With HSE06 with spin–orbit coupling, we obtain for valence-band holes in orthorhombic Sc$_{3}$VO$_{7}$ (C222$_{1}$) a Seebeck coefficient at 300 K and a carrier concentration of 1e+18 cm⁻³ of 563 μV K⁻¹, a Seebeck coefficient at 300 K and a carrier concentration of 1e+19 cm⁻³ of 366 μV K⁻¹, a Seebeck coefficient at 300 K and a carrier concentration of 1e+20 cm⁻³ of 186 μV K⁻¹ and a Seebeck coefficient at 300 K and a carrier concentration of 1e+21 cm⁻³ of 90 μV K⁻¹.

With r²SCAN, we obtain for orthorhombic NbNiRhIr (Pmmm) a magnetization of 0.14 T and a DOS spin polarization at E$_{F}$ of -44 %.

With HSE, we obtain for a H interstitial in perovskite LaLuO$_{3}$ (remark: further charges may be stable) a charge-state transition level (+1/-1) referenced to the VBM of 3.66 eV and a charge-state transition level (+1/-1) under the CBM of 2.70 eV.

Calculations on YMg9Pd2 (I41/amd) with r²SCAN yield a position of the reflectivity dip of 460 nm and a R$_{min}$ at the reflectivity dip of 60 %.

With strained cells' stresses (r2SCAN+rVV10), we obtain for PbSn2TeSe2 (Pnma) (temperature: 600, bands: hse06, carriers: electrons, doping: 19) a longitudinal elastic constant c$_{l}$ (input to AMSET) of 49 GPa.

Calculations on the 2p core orbital of titanium in Ti$_{2}$InN MAX phase (reference: titanium, in space group 194) with r²SCAN yield an E$_{B}$ referred to the Fermi level of 454.22 eV, a ΔBE of 0.42 eV, a ΔBE (initial-state contribution) of 0.45 eV and a final-state contribution to the core-level shift of -0.03 eV.

Calculations on a (210) slab of cubic Cs$_{12}$K$_{3}$Au$_{4}$ (Im-3m) with r²SCAN yield a surface formation energy of 0.11 J/m².

Calculations on orthorhombic MgCuZn$_{3}$ (Cmcm) with r²SCAN yield a Cu 3d contribution to N(E$_{F}$) in states per eV per Cu atom of 0.073 and a Zn 3d contribution to N(E$_{F}$) in states per eV per Zn atom of 0.006.

With r2SCAN+U, we obtain for schafarzikite-type NiSb$_{2}$O$_{4}$ a Néel point of 27 K, a mean-field critical temperature of 36 K, a Weiss constant θ of -12 K, a spin-wave bandwidth of 15 meV, a spin-wave velocity v$_{sw}$ (maximum) of 4.0 km s⁻¹ and a smallest spin wave velocity of 2.9 km s⁻¹. When it is measured, the Néel temperature is 47 K.

With r2SCAN+rVV10, we obtain for monoclinic K$_{3}$CeNp$_{2}$S$_{6}$ (C2/m) a formation energy of -2.01 eV per atom.

With HSE, we obtain for tetragonal Fr$_{2}$HF (I4$_{1}$/amd) a calculated direct gap E$_{g}$^dir of 3.59 eV, a calculated band gap with SOC of 3.53 eV and a calculated direct gap E$_{g}$,dir with spin-orbit coupling included of 3.55 eV.

Calculations on a (110) slab of cubic Cs$_{2}$AgSbCl$_{6}$ (outermost layer a half-occupied layer of Cl, subsurface Cs$_{2}$AgSbCl$_{2}$, from the bulk band edges) with HSE yield an E$_{vac}$ − E$_{CBM}$ of 3.59 eV.

Calculations on monoclinic MnCr(PO$_{4}$)$_{2}$ (P2$_{1}$/m) with HSE yield a calculated direct gap E$_{g}$^dir of 2.99 eV.

Calculations on orthorhombic Ta$_{11}$Mo (Cmmm) with GGA-PBEsol yield a DOS near E$_{F}$ (about ±0.4 eV) of 1.206 states/eV per atom.

With HSE06 with spin–orbit coupling, we obtain for valence-band holes in orthorhombic Cu$_{2}$MoO$_{4}$ (Fddd) a max. power factor/τ (T = 300 K) of 4.9 ×10¹⁰ W/(m K² s), a max. power factor/τ (T = 600 K) of 12 ×10¹⁰ W/(m K² s) and a max. power factor/τ (T = 900 K) of 19 ×10¹⁰ W/(m K² s).

Calculations on hexagonal Ag$_{3}$Ga$_{3}$Sn (P6$_{3}$/mmc) with r²SCAN yield an electric field gradient (EFG) V$_{zz}$ at tin nuclei of -3.70 ×10²¹ V/m² and a tin electric field gradient (EFG) asymmetry parameter of 0.00.